DFT results

According to r²SCAN, Sr2Sn (space group Fm-3m) has a computed electronic band gap of 0.71 eV.

At the r²SCAN level, PdZnInGa (space group I4mm) shows an orbital-resolved DOS at E_F for Pd 4d (eV⁻¹ per Pd atom) of 0.21, an orbital-resolved DOS at E_F for Zn 3d (eV⁻¹ per Zn atom) of 0.011, an orbital-resolved DOS at E_F for In 5s (eV⁻¹ per In atom) of 0.074, an orbital-resolved DOS at E_F for In 5p (eV⁻¹ per In atom) of 0.38, an orbital-resolved DOS at E_F for Ga 4s (eV⁻¹ per Ga atom) of 0.094 and an orbital-resolved DOS at E_F for Ga 4p (eV⁻¹ per Ga atom) of 0.45.

According to HSE06, F substituting for Te (F_{Te}) in CsLiHgTe2 (space group I-4m2) (remark: further charges may be stable) has a charge-state transition level (+1/-1) referenced to the VBM of 1.46 eV and a charge-state transition level (+1/-1) under the CBM of 0.05 eV.

At the DD-RSH-CAM level, indium vanadate-V (+3% (001) biaxial strain, out-of-plane dimension fixed) shows a computed E_g (direct) of 3.885 eV.

According to HSE06, the F–vacancy complex (F_{O}–V_{O}) in alpha-quartz germanium dioxide (remark: F_O–v_O(+3) may not be converged) has a charge-state transition level (+3/+1) referenced to the VBM of 2.09 eV and a charge-state transition level (+3/+1) under the CBM of 3.38 eV.

According to r²SCAN, Ti5CoSn3 (space group P6_3/mcm) has a mean Ti Bader volume of 12.0 Å3, a mean Co Bader volume of 17.6 Å3 and a mean Sn Bader volume of 27.2 Å3.

According to r²SCAN, La3Ir3Si7 (space group Amm2) has a mean La Bader volume of 20.6 Å3, a mean Ir Bader volume of 24.5 Å3 and a mean Si Bader volume of 15.8 Å3.

According to LDA, a neutral vacancy on the Mn sublattice (V_{Mn}) in K4MnBr6 (space group R-3c) (44-atom host supercell) has a computed widest gap in the density of states around E_F of 0.970 eV and a computed E_LUMO − E_HOMO of 0.160 eV.

At the r²SCAN level, DyPd2Ga (space group Pnma) shows an Im ε_inter at ħω = 0.5 eV of 55, an Im ε_inter at ħω = 0.75 eV of 34, an Im ε_inter at ħω = 1 eV of 33, an Im ε_inter at ħω = 1.25 eV of 26, an Im ε_inter at ħω = 1.5 eV of 23 and an Im ε_inter at ħω = 2 eV of 19.

At the r²SCAN level, Sr2Au3Si (space group Pmm2) shows a formation enthalpy of -0.73 eV atom⁻¹.

According to r2SCAN+rVV10, CdGa2Br2Cl6 (space group P-3) has an effective hole mass parallel to the ab plane of 2.8 m_0.

According to r²SCAN, Ca2Ag5Zn4 (space group Immm) has a worst-axis ρ_0λ of 22.0 ×10⁻¹⁶ Ω m².

At the HSE06 level, Sc2PN (space group P4/mmm) (at 4.5 GPa) shows a density of states N(E) averaged over approximately E_F ± 0.2 eV of 0.040 states/eV per atom.

According to r²SCAN, LaMg3Sn2 (space group C2/m) has a plasma frequency ω_p of 2.72 eV, an rms electron group velocity at E_F of 4.02 ×10⁵ m/s, a bulk resistivity × electron mean free path of 29.9 ×10⁻¹⁶ Ω m², a lowest plasma frequency ω_p of 2.27 eV, a maximum plasma frequency of 3.13 eV and a resistivity × MFP along the best axis of 23.4 ×10⁻¹⁶ Ω m².

At the r²SCAN level, CaLa2HfP4 (space group P2/m) shows a number of electrons in occupied 5d states per La atom of 2.0, a number of electrons in occupied 4f states per La atom of 0.2, an occupied La 4f band centre relative to E_F of -1.36 eV, a number of electrons in occupied 5d states per Hf atom of 2.7, a number of electrons in occupied 3p states per P atom of 4.1 and an occupied P 3p band centre relative to E_F of -1.93 eV.

At the r2SCAN+rVV10 level, BiAs3Se6 (space group P2_1/m) shows an average phonon frequency of the Bi atoms of 70 cm⁻¹, an average phonon frequency of the As atoms of 135 cm⁻¹ and an average phonon frequency of the Se atoms of 127 cm⁻¹.

According to r²SCAN, an Ag2Pd(NO2)4(0 0 1) slab (space group P2_1/c) (terminated by O (out of AgN2O) over O, AgN2 (out of AgN2O) and 3 O, from the bulk band edges) has an E_vac − E_VBM of 6.61 eV.

According to r²SCAN, AlCrTaO6 (space group P42nm) has a magnitude of the spin contribution to the chromium magnetic moment in the presence of SOC of 1.73 μB and a total spin magnetic moment with spin-orbit coupling of 2.00 μB per formula unit.

At the r²SCAN level, MnRh3Al2 (space group P4/mmm) shows an Al NQCC (absolute value) of 0.615 MHz and a highest pure quadrupole resonance frequency of aluminum of 0.184 MHz.

At the r2SCAN+rVV10 with HSE06 band edges level, O substituting for As (O_{As}) in K2Mg2AsP (space group P4mm) shows a charge-state transition level (+1/0) referenced to the VBM of 1.67 eV and a charge-state transition level (+1/0) under the CBM of 0.60 eV.

According to r2SCAN+rVV10, the (011) surface of C12H12BIN8Pb (space group P-1) (ending in I (out of CNH3I) over H, Pb, C (out of C2H), N, half a plane of H, CH (out of C2H), NH, C, C2N, CNH3 (out of CNH3I) and CH, from the bulk band edges) has an E_vac − E_CBM of 1.54 eV.

At the HSE06 + spin-orbit coupling level, electrons as charge carriers in BiSiSe3 (space group R-3) shows a thermopower S with 1e+18 carriers/cm³ at 300 K of -310 uV/K, a thermopower S with 1e+19 carriers/cm³ at 300 K of -139 uV/K, a thermopower S with 1e+20 carriers/cm³ at 300 K of -53 uV/K and a thermopower S with 1e+21 carriers/cm³ at 300 K of -41 uV/K.

According to PBEsol, HfNi6Sn (space group P-6m2) has a min. optical phonon freq. at Γ (imag. as negative) of 89.21 cm⁻¹, a ρ_ph(300 K) in the ab plane of 47.57 μΩ·cm, a phonon-limited electrical resistivity ρ_c at 300 K of 13.99 μΩ·cm, a λ_e-ph of 0.174 and an electronic mean free path at T = 300 K of 7.933 nm.

According to r²SCAN, Sc3FeGa3Ge2 (space group P-62m) has a plasma frequency ω_p of 1.14 eV, an rms electron group velocity at E_F of 1.89 ×10⁵ m/s, a bulk resistivity × electron mean free path of 81.8 ×10⁻¹⁶ Ω m², a lowest plasma frequency ω_p of 1.04 eV, a maximum plasma frequency of 1.32 eV and a resistivity × MFP along the best axis of 56.8 ×10⁻¹⁶ Ω m².

At the HSE06 level, YScAl2Ge2 (space group Pm) shows a volume of 19.1 A^3/atom.

According to LDA, CaHe2TiF6 (space group Fm-3m) has a min. optical phonon freq. at Γ (imag. as negative) of 26.03 cm⁻¹, an average ε_∞ of 2.249, a zero-frequency electronic refractive index (directional average) of 1.500 and a Δn (n_e − n_o) of 0.000.

According to r²SCAN, La2MnZnC (space group P4/mmm) has an orbital-resolved DOS at E_F for La 5d (eV⁻¹ per La atom) of 1.00, an orbital-resolved DOS at E_F for La 4f (eV⁻¹ per La atom) of 0.11, an orbital-resolved DOS at E_F for Mn 3d (eV⁻¹ per Mn atom) of 0.52, an orbital-resolved DOS at E_F for Zn 3d (eV⁻¹ per Zn atom) of 0.016 and an orbital-resolved DOS at E_F for C 2p (eV⁻¹ per C atom) of 0.19.

According to r2SCAN+U, Ba2Mn(BO3)2 (space group R-3m) has a vibrational free energy at 50 K of 81 meV atom⁻¹, a vibrational free energy at 100 K of 79 meV atom⁻¹, a vibrational free energy at 200 K of 67 meV atom⁻¹, a vibrational free energy at 298 K of 49 meV atom⁻¹, a vibrational free energy at 600 K of -42 meV atom⁻¹ and a vibrational free energy at 1000 K of -215 meV atom⁻¹.

According to HSE06, Cs3Sr4F12 (space group Im-3) has a computed energy gap for one spin direction of 8.61 eV.

At the r2SCAN+U level, brannerite-type ZnV2O6 (space group C2/m) shows a formation enthalpy of -2.20 eV atom⁻¹.

At the Boltzmann equation in r2SCAN level, BaRuO4 (space group I4_1/a) shows a fraction of the phonon thermal conductivity carried by interband tunneling at 300 K (r2SCAN BTE) of 22.03 % and a mean relative phonon linewidth at 300 K (r2SCAN) of 5.3 %.

At the r²SCAN level, CaHf(BO3)2 (space group R-3) shows a mean Ca Bader volume of 12.0 Å3, a mean Hf Bader volume of 9.9 Å3, a mean B Bader volume of 1.5 Å3 and a mean O Bader volume of 14.6 Å3.